DFT results

We ran r²SCAN on N2 Se1 Zr2 (P6_3/mmc) and found that its lattice thermal conductivity along a at 300 K by the Boltzmann equation in r2SCAN is 21.40 W/(m K), its lattice thermal conductivity along b at 300 K by the Boltzmann equation in r2SCAN is 21.40 W/(m K), its lattice thermal conductivity along c at 300 K by the Boltzmann equation in r2SCAN is 12.28 W/(m K), its free path beyond which half of the heat is carried at 300 K by the Boltzmann equation in r2SCAN is 43.6 nm, its mean lattice thermal conductivity with one isotope of each element at 300 K by the Boltzmann equation in r2SCAN is 20.33 W/(m K) and its share of the heat-carrying phonons' scattering that is by four-phonon collisions at 300 K by the Boltzmann equation in r2SCAN is 4.6 %.
When kesterite Cu2BeSnSe4 is calculated with r²SCAN, the lattice thermal conductivity along a at 300 K by the Boltzmann equation in r2SCAN is 6.20 W/(m K), the lattice thermal conductivity along b at 300 K by the Boltzmann equation in r2SCAN is 6.20 W/(m K), the lattice thermal conductivity along c at 300 K by the Boltzmann equation in r2SCAN is 6.37 W/(m K), the free path beyond which half of the heat is carried at 300 K by the Boltzmann equation in r2SCAN is 108.4 nm, the mean lattice thermal conductivity with one isotope of each element at 300 K by the Boltzmann equation in r2SCAN is 6.34 W/(m K) and the share of the heat-carrying phonons' scattering that is by four-phonon collisions at 300 K by the Boltzmann equation in r2SCAN is 14.3 %.